FeCoPtNi (Pmmm); DFT (PBEsol); volume of the unit cell: 47.66 Å³; number of formula units Z: 1; volume per atom: 11.91 Å³
CrMoO4 (Cmm2); DFT (PBE); cell volume (12 atoms): 126.6 Å³
Rh2Ir9Pt (P4/mmm); r2SCAN meta-GGA; cell volume: 170.4 Å³; number of atoms in the cell: 12; volume per atom: 14.20 Å³
SnO2 (tin dioxide) (P4_2/nmc); MACE-MPA-0 (machine-learned potential); volume of the conventional unit cell: 70.60 Å³; number of formula units Z: 2